Computed values

Lu6As2PSb3 [C2/m] was studied in optB88-vdW, where its unit-cell volume equals 601.8 Å³ and its number of formula units Z equals 2. Ni₂SnRuO₆ [R3] was studied in r2SCAN+U+rVV10, where its unit-cell volume (hexagonal axes, 30 atoms) equals 319.2 Å³ and its volume per atom equals 10.64 Å³. Within PET-MAD-S 1.6 (machine-learned potential), Ru₃ZnAl₄ [Pmmm] is found to have a unit-cell volume (Z = 1) of 107.9 Å³ and a volume per atom of 13.49 Å³. Ga₃In₃As₄Sb₂ [P3m1] was studied in r2SCAN, where its unit-cell volume (Z = 1) equals 333.3 Å³. PbSrTi2O6 [P4/mmm] was studied in revTPSS, where its unit-cell volume equals 122.3 Å³, its number of formula units Z equals 1 and its volume per atom equals 12.23 Å³. Within PBE, Hf₃Fe₃Pb₂Ge [P-6] is found to have a unit-cell volume (9 atoms) of 166.5 Å³. Within r2SCAN0, BaMn₂Sb₂ [I4/mmm] is found to have a unit-cell volume (Z = 2) of 293.2 Å³ and a volume per atom of 29.32 Å³. Within r2SCAN, YCd2InO5 [P63/mmc] is found to have a unit-cell volume of 274.7 Å³ and a number of atoms in the cell of 18. LaPtSiGe [Amm2] was studied in r2SCAN+SOC, where its unit-cell volume equals 326.1 Å³ and its number of atoms in the cell equals 16. Within AM05, MgNb₂Ir₃ [P4/mmm] is found to have a unit-cell volume (Z = 1) of 92.50 Å³ and a volume per atom of 15.42 Å³. Within HISS, ordered Sc₄.₅In₁.₅N [P-3m1] is found to have a unit-cell volume of 269.8 Å³, a number of atoms in the cell of 14 and a volume per atom of 19.27 Å³. Within HSE06, Na₄Zn [I4/mmm] is found to have a unit-cell volume of 319.8 Å³ and a number of formula units Z of 2. ThOsH₆ [R-3m] was studied in MS-B86bl, where its unit-cell volume (hexagonal axes) equals 204.6 Å³, its number of atoms in the cell equals 24 and its volume per atom equals 8.527 Å³. Within r2SCAN, TaNi [R-3m] is found to have a unit-cell volume (hexagonal axes, 78 atoms) of 1088 Å³. Within SevenNet-l3i5 (machine-learned potential), In₅GaP₅As [Pmm2] is found to have a unit-cell volume of 311.3 Å³, a number of atoms in the cell of 12 and a volume per atom of 25.94 Å³. ZnS [P6₂22] was studied in rVV10, where its unit-cell volume equals 111.2 Å³, its number of formula units Z equals 3 and its volume per atom equals 18.53 Å³. C₂₂H₂₀Ag₂F₆N₄O₆S₂ [P-1] was studied in r2SCAN+rVV10, where its unit-cell volume equals 626.8 Å³, its number of atoms in the cell equals 62 and its volume per atom equals 10.11 Å³. Within r2SCAN, MnPtO₃ [R3c] is found to have a unit-cell volume (hexagonal axes) of 331.2 Å³ and a number of formula units Z of 6. V₂MoRu [Fm-3m] was studied in r2SCAN, where its unit-cell volume (16 atoms) equals 220.0 Å³ and its volume per atom equals 13.75 Å³. Within r2SCAN, Pt₅Al₃ [Pbam] is found to have a unit-cell volume (16 atoms) of 232.5 Å³ and a volume per atom of 14.53 Å³. Within r2SCAN, cubic BaTiO3 [Pm-3m] is found to have a unit-cell volume (Z = 1) of 63.71 Å³ and a volume per atom of 12.74 Å³. Within MS-B86bl, TaRu5 [Cmmm] is found to have a unit-cell volume (Z = 2) of 170.5 Å³. Within MACE-MPA-0 (machine-learned potential), Tl₂OsBr₆ [Fm-3m] is found to have a unit-cell volume (36 atoms) of 1199 Å³. Ge₃SiO₈ [Immm] was studied in rigid-ion Morse (force field), where its unit-cell volume equals 219.5 Å³ and its number of formula units Z equals 2. ZrCu₃S₄ [P-43m] was studied in LDA, where its unit-cell volume (8 atoms) equals 156.4 Å³. LaCo₄Si [Cmmm] was studied in PBEsol, where its unit-cell volume equals 162.6 Å³, its number of atoms in the cell equals 12 and its volume per atom equals 13.55 Å³. TeSe₃O₈ [Pm] was studied in SevenNet-0+D3(BJ) (machine-learned potential), where its unit-cell volume (12 atoms) equals 177.1 Å³ and its volume per atom equals 14.76 Å³. Within PET-OMat-S (machine-learned potential), PtPdV₆Si₄ [Pm] is found to have a unit-cell volume of 163.5 Å³, a number of formula units Z of 1 and a volume per atom of 13.62 Å³. Within HSE06, Ba₂Pt₂InPbGe₄ [P4mm] is found to have a unit-cell volume of 238.0 Å³, a number of atoms in the cell of 10 and a volume per atom of 23.80 Å³. Ru7Pt [P-6m2] was studied in GFN1-xTB (tight binding), where its unit-cell volume equals 117.4 Å³, its number of atoms in the cell equals 8 and its volume per atom equals 14.67 Å³. Within WC, ordered Si₀.₇₅Sn₀.₂₅ [Fm-3m] is found to have a unit-cell volume (16 atoms) of 287.8 Å³ and a volume per atom of 17.99 Å³. Within MACE-MPA-0 (machine-learned potential), BiRuO₃ [R3c] is found to have a unit-cell volume (hexagonal axes, Z = 6) of 383.5 Å³.